crystal & space group & system & functional & remark & net magnetic moment μ [μB per atom] \\
\hline
Bi$_3$InTe$_4$ & Pm & - & r2SCAN+rVV10 & - & 0.00 \\
Zr$_3$Ir$_6$Fe$_2$Co & C2/m & - & WC & - & 0.32 \\
RbLiMnCl$_4$ & P2$_1$/m & - & r2SCAN+U+rVV10 & - & 0.00 \\
SrIrCoO$_6$ & P312 & (11-20) slab, 10.1 Å film & DFT-PBEsol & - & 0.06 \\
SnF3 & C2/c & - & r2SCAN+rVV10 & - & 0.00 \\
MnTaTe$_4$ & C2/m & - & r2SCAN+rVV10 & - & 0.67 \\
La$_4$Co & I4$_1$/amd & - & DFT-r2SCAN & - & 0.00 \\
titanium monofluoride (TiF) & P3m1 & - & r2SCAN+U+rVV10 & - & 0.01 \\
thortveitite-type manganese pyrophosphate & - & - & r2SCAN+U & - & 0.00 \\
Nb$_3$Co$_8$Zn & P3m1 & - & AM05 & - & 0.28 \\
Co$_3$Cu$_3$Sn$_2$ & Pmmm & +2% uniaxial strain along [010] & BLYP & - & 0.16 \\
Ti2VPd & Fm-3m & - & DFT-r2SCAN & - & 0.30 \\
RbCeMgBr$_6$ & P-31c & - & r2SCAN+U & - & 0.11 \\
CoSc$_3$N & Pm-3m & - & WC & - & 0.11 \\
Zn$_2$TeSe & P-4m2 & - & r2SCAN+rVV10 & - & 0.00 \\
Rb$_3$TlPu$_2$Te$_6$ & C2/m & - & r2SCAN+rVV10 & - & 0.00 \\
GdY$_{15}$O$_{24}$ & C2 & - & DFT-r2SCAN & - & 0.17 \\
Hf3VCo4 & P4/mmm & +1% biaxial strain in the (001) plane & DFT-r2SCAN & - & 0.63 \\
ZrVRu$_2$ & P4/mmm & on the lattice of ZrTaRu2 & SCAN+rVV10 & doubtful & 0.21 \\
YRuClO6 & P21/c & - & r2SCAN+rVV10 & - & 0.00 \\
CdZnSi2As4 & I-4 & - & DFT-HSE06 & - & 0.00 \\
TiV$_3$O & P4/nmm & - & DFT-r2SCAN & - & 0.00 \\
Ca$_5$Ta$_4$O$_{15}$ & P-3c1 & - & DFT-r2SCAN & - & 0.00 \\
RbNiNpS$_4$ & P2$_1$/m & - & DFT-r2SCAN & - & 0.00 \\
hexagonal copper(II) selenide & - & - & r2SCAN+rVV10 & - & 0.00 \\
Cu3AlAs2 & P3m1 & - & r2SCAN+rVV10 & - & 0.00 \\
Mn$_5$Ge$_3$Br$_{16}$ & Cm & - & r2SCAN+U+rVV10 & - & 0.21 \\
TiVFe$_4$Si$_2$ & R-3m & - & DFT-r2SCAN & - & 0.00 \\
ScTiAg & P4/nmm & - & DFT-r2SCAN & - & 0.00 \\
Cs$_2$LaNp$_3$O$_{12}$ & C2/m & - & r2SCAN+U & - & 0.00 \\
Tl$_2$BaSe$_2$ & R-3m & - & HSE06+D3 & - & 0.00 \\
ScNb$_4$Mn$_5$ & P4/mmm & - & DFT-r2SCAN & - & 0.52 \\